{"compound": "SrPtMg₂Si", "space_group": "I4mm", "method": "PBEsol", "lowest optical phonon at the zone centre (negative if imaginary) [cm⁻¹]": 91.43, "resistivity from phonons at 300 K (in the basal plane) [μΩ cm]": 25.60, "resistivity from phonons at 300 K (along c) [μΩ cm]": 7.433, "electron-phonon coupling constant λ": 0.270, "electrons' mean free path at 300 K [nm]": 12.83}
{"compound": "SnSi₂", "space_group": "I4₁/amd", "method": "PBEsol", "lowest optical phonon at the zone centre (negative if imaginary) [cm⁻¹]": 68.04, "mean lattice thermal conductivity at 300 K [W/(m K)]": 36.77, "lattice thermal conductivity across the c axis at 300 K [W/(m K)]": 42.09, "lattice thermal conductivity along the c axis at 300 K [W/(m K)]": 26.13, "mean lattice thermal conductivity at 300 K with a single isotope of each element [W/(m K)]": 41.36}
{"compound": "La3Y3InGa2Ge3", "space_group": "C2", "system": "-1.5% biaxial strain in the (001) plane", "method": "PET-OMat-S (machine-learned potential)", "lowest optical phonon at the zone centre (negative if imaginary) [cm⁻¹]": 66.18}
{"compound": "ilmenite-type ZnSnO3", "space_group": "R-3", "method": "SevenNet-l3i5 (machine-learned potential)", "lowest optical phonon at the zone centre (negative if imaginary) [cm⁻¹]": 102.6}
{"compound": "Ba2NiGe", "space_group": "R3m", "method": "PBEsol", "lowest optical phonon at the zone centre (negative if imaginary) [cm⁻¹]": 58.30, "resistivity from phonons at 300 K (in the basal plane) [μΩ cm]": 54.28, "resistivity from phonons at 300 K (along c) [μΩ cm]": 106.2, "electron-phonon coupling constant λ": 0.403}
{"compound": "Ti₂Pt", "space_group": "I4/mmm", "method": "PET-OMat-S (machine-learned potential)", "lowest optical phonon at the zone centre (negative if imaginary) [cm⁻¹]": 142.2}
{"compound": "SrMg₂H₆", "space_group": "P-31m", "system": "(11-20) plane strained biaxially by -0.75%", "method": "optPBE-vdW", "lowest optical phonon at the zone centre (negative if imaginary) [cm⁻¹]": 112.5}
{"compound": "Na2SnGeTe4", "space_group": "Fmm2", "method": "PET-OMat-S (machine-learned potential)", "lowest optical phonon at the zone centre (negative if imaginary) [cm⁻¹]": 27.15}
{"compound": "Ba₅SrLa₂Sn₈", "space_group": "I4/mmm", "method": "PET-MAD-S 1.6 (machine-learned potential)", "lowest optical phonon at the zone centre (negative if imaginary) [cm⁻¹]": 27.14}
{"compound": "K₂ZnGeCl₆", "space_group": "R3", "system": "(10-10) plane strained biaxially by +1.5%", "method": "B3LYP", "lowest optical phonon at the zone centre (negative if imaginary) [cm⁻¹]": 36.06}
{"compound": "PdAuIn2", "space_group": "P4/mmm", "system": "at 15 GPa", "method": "SevenNet-l3i5 (machine-learned potential)", "remark": "doubtful: it relaxed to a cell whose proportions differ from the given one's by over 8%", "lowest optical phonon at the zone centre (negative if imaginary) [cm⁻¹]": 60.73}
{"compound": "Al₃PAs₂", "space_group": "P6₃mc", "system": "uniaxially strained by -2% along [1-100]", "method": "r2SCAN", "lowest optical phonon at the zone centre (negative if imaginary) [cm⁻¹]": 47.78, "mean lattice thermal conductivity at 300 K [W/(m K)]": 54.37, "lattice thermal conductivity across the c axis at 300 K [W/(m K)]": 61.90, "lattice thermal conductivity along the c axis at 300 K [W/(m K)]": 39.30, "mean lattice thermal conductivity at 300 K with a single isotope of each element [W/(m K)]": 54.37}
{"compound": "MgNbVO₂F₈", "space_group": "Cm", "system": "uniaxially strained by +3.6% along [100]", "method": "rVV10", "lowest optical phonon at the zone centre (negative if imaginary) [cm⁻¹]": 44.18}
{"compound": "HfPtSe₃Te", "space_group": "P3m1", "system": "(0001) biaxial strain, ε∥ = +1.5%, ε⊥ = 0", "method": "rVV10", "lowest optical phonon at the zone centre (negative if imaginary) [cm⁻¹]": 21.06}
{"compound": "Cs₂Pb₂O₃", "space_group": "R-3m", "method": "MACE-MPA-0 (machine-learned potential)", "lowest optical phonon at the zone centre (negative if imaginary) [cm⁻¹]": -48.66}
{"compound": "MgCd₄Se₅", "space_group": "R3m", "system": "(0001) plane strained biaxially by -2.4%", "method": "PET-OMAD-S (machine-learned potential)", "lowest optical phonon at the zone centre (negative if imaginary) [cm⁻¹]": 20.87}
{"compound": "Ag2HgSiOTe3", "space_group": "Cm", "method": "MACE-MPA-0 (machine-learned potential)", "lowest optical phonon at the zone centre (negative if imaginary) [cm⁻¹]": 23.47}
{"compound": "MgCdZn₃Te₅", "space_group": "R3m", "method": "r2SCAN", "lowest optical phonon at the zone centre (negative if imaginary) [cm⁻¹]": 23.93, "mean electronic relative permittivity": 7.136, "long-wavelength refractive index (mean over directions)": 2.671}
{"compound": "CuAu-I GaAlAs₂", "system": "(100) plane strained biaxially by -0.75%", "method": "r2SCAN", "lowest optical phonon at the zone centre (negative if imaginary) [cm⁻¹]": 88.41, "mean lattice thermal conductivity at 300 K [W/(m K)]": 45.49, "lattice thermal conductivity across the c axis at 300 K [W/(m K)]": 47.51, "lattice thermal conductivity along the c axis at 300 K [W/(m K)]": 41.47, "mean lattice thermal conductivity at 300 K with a single isotope of each element [W/(m K)]": 46.35, "experimental value": "unstrained Al0.5Ga0.5As (alloy, F-43m): thermal conductivity = 11 W/(m K) (alloy)"}
{"compound": "CsNbO₃", "space_group": "R3m", "method": "HSE06", "lowest optical phonon at the zone centre (negative if imaginary) [cm⁻¹]": 147.6}
{"compound": "Ba₆HfO₈", "space_group": "Fm-3m", "system": "under 1 GPa pressure", "method": "PBEsol", "lowest optical phonon at the zone centre (negative if imaginary) [cm⁻¹]": 22.22, "mean electronic relative permittivity": 3.995, "long-wavelength refractive index (mean over directions)": 1.999, "birefringence (extraordinary less ordinary index)": 0.000}
{"compound": "W₂VSi₂Ge", "space_group": "Cmmm", "method": "PBEsol", "lowest optical phonon at the zone centre (negative if imaginary) [cm⁻¹]": -123.3}
{"compound": "Ag₅S₂Cl", "space_group": "C2/m", "method": "PBEsol", "lowest optical phonon at the zone centre (negative if imaginary) [cm⁻¹]": -36.64}
{"compound": "CdZn₄O₅", "space_group": "R3m", "system": "(0001) plane strained biaxially by +2%", "method": "HSE06", "lowest optical phonon at the zone centre (negative if imaginary) [cm⁻¹]": 44.88}
{"compound": "MgV₂S₆", "space_group": "C2/m", "system": "(001) plane strained biaxially by +1.5%", "method": "PBEsol", "lowest optical phonon at the zone centre (negative if imaginary) [cm⁻¹]": 76.29}
{"compound": "CaMgZn₂In", "space_group": "I-4m2", "method": "PET-MAD-S 1.6 (machine-learned potential)", "lowest optical phonon at the zone centre (negative if imaginary) [cm⁻¹]": 98.25}
{"compound": "Co₂HfSi₂", "space_group": "I4/mmm", "system": "(100) plane strained biaxially by +0.75%", "method": "r2SCAN", "lowest optical phonon at the zone centre (negative if imaginary) [cm⁻¹]": 139.7}
{"compound": "Ge₂Sn₂S₃Se", "space_group": "R3m", "method": "PBEsol", "lowest optical phonon at the zone centre (negative if imaginary) [cm⁻¹]": 33.51}
{"compound": "AlS", "space_group": "P6₃/mmc", "system": "under 6 GPa pressure", "method": "optPBE-vdW", "lowest optical phonon at the zone centre (negative if imaginary) [cm⁻¹]": 53.43}
{"compound": "L12 TiPd₃", "space_group": "Pm-3m", "system": "uniaxially strained by +1.5% along [111]", "method": "r2SCAN", "lowest optical phonon at the zone centre (negative if imaginary) [cm⁻¹]": 126.9}
{"compound": "V3Ru", "space_group": "Immm", "system": "on the lattice of Nb3Ru", "method": "PET-MAD-S 1.6 (machine-learned potential)", "lowest optical phonon at the zone centre (negative if imaginary) [cm⁻¹]": 81.87}
{"compound": "B4N2PAs", "space_group": "P3m1", "system": "+1.5% shear strain between [11-20] and [0001]", "method": "HSE06", "lowest optical phonon at the zone centre (negative if imaginary) [cm⁻¹]": 135.5}